| Compound | Symmetry | Functional | Remark | Result |
|---|---|---|---|---|
| Ta4Co5Si3 | Amm2 | r2SCAN | the magnetic order is undecided | total magnetic moment 0.78 μB per formula unit |
| NaRh2Sn2 | P4/mbm | r2SCAN | - | total moment μ_tot 0.00 μB per formula unit |
| La3BBi | Pm-3m | r2SCAN | - | net magnetic moment per f.u. 0.00 μ_B |
| BaMo3S3 | P63/m | r2SCAN+rVV10 | - | magnetic moment per formula unit 0.00 μB |
| PuF3 | P63/mmc | PBE0-1/3 | - | magnetic moment per formula unit 5.0 μB |
| Zr19C18O | R-3 | r2SCAN | - | magnetic moment 0.00 μB per formula unit |
| Ni7Fe22O40 | P-1 | r2SCAN+U | - | magnetic moment 34.00 μB/formula unit |
| Mn2PtPd3Ni6 | Pmm2 | PBE | another spin order may be lower | total spin moment 12.54 μB/formula unit |
| Fe2CoPd | Pmmm | PBEsol | another spin order may be lower | total magnetic moment 7.42 μB/formula unit |
| Eu3Si6N4O9 | P3 | PBE+U | - | total spin moment 21.01 μB per formula unit |
| Ag2ZnV2F14 | C2/m | r2SCAN | - | magnetic moment 0.02 μB/formula unit |
| BaMnPtO6 | P312 | PBEsol | other calculations of this phase find no net moment | magnetic moment 1.02 μB per formula unit |
| CaNi2Sn | P63/mmc | r2SCAN | - | total spin moment 0.00 μB per formula unit |
| Sr2BC2N2(CN) | Cm | r2SCAN | - | net moment 0.00 μB/formula unit |
| Th2MoO4(PO4)2 | C2/c | r2SCAN+U | - | magnetic moment per formula unit 0.00 μB |
| K3AgMg4(AsO4)4·4H2O | P1 | HSE06 | - | total spin moment 0.00 μB/formula unit |